Q: What does r²SCAN give for AlTa3C (Cmcm, no. 63)?
A: The absorption cross section per unit volume of a small sphere in water from 400 to 700 nm is 13 μm²/μm³ and the absorption cross section per unit volume of a small sphere in water from 700 to 1350 nm is 4.7 μm²/μm³.

Task: estimate the GGA-PBEsol result for Ga5FeU (P4/mmm, no. 123) (under uniaxial strain of +1% in the [110] direction).
Answer: magnetic moment per atom 0.2 μ_B/atom

Task: estimate the HSE result for O on the S site next to C on the S site (O_S–C_S) in 2H-molybdenum(IV) sulfide (P63/mmc, no. 194) (remark: C_S–O_S(-1) has its parts in two layers; shallow levels aren't counted).
Answer: minimum stable charge -1 e

Task: estimate the r²SCAN result for a neutral missing Si atom (v_Si) in CoZr2Si2 (C2/m, no. 12) (Si-rich chemical potentials, position 4i, (x, y, z) = (0.49, 0, 0.62)).
Answer: energy of formation with atoms fixed at their unrelaxed positions 3.85 eV and net magnetic moment change Δμ 0.8 μ_B

Q: What does r²SCAN give for EuLi2GeS4 (I-42m, no. 121) (for T = 600 K)?
A: The a-axis phonon thermal conductivity κ_ph is 1.3 W m⁻¹ K⁻¹, the κ_lat (b axis) is 1.3 W m⁻¹ K⁻¹ and the lattice thermal conductivity along the c axis is 1.2 W m⁻¹ K⁻¹.

Task: estimate the r²SCAN result for PtNb3C (Cmcm, no. 63).
Answer: Nb–C nearest-neighbor distance 2.17 Å and Nb–Pt nearest-neighbor distance 2.75 Å

Q: What does r²SCAN give for β-Al12Mg17?
A: The lightness (L*) is 94, the a* (CIELAB colour) is 0.00, the b* value is 0.00 and the chroma C* is 0.00.

Q: What does DD-RSH-CAM give for a missing O atom (v_O) in BST 50/50 (I4mm, no. 107) (site 4b, x/a = 0, y/b = 0.5, z/c = 0.01) (remark: further charges may be stable; By its imaginary polar vibration the perfect crystal would distort at 0 K, and these numbers are for the undistorted form)?
A: The (2+/+) CTL above the VBM is 3.56 eV.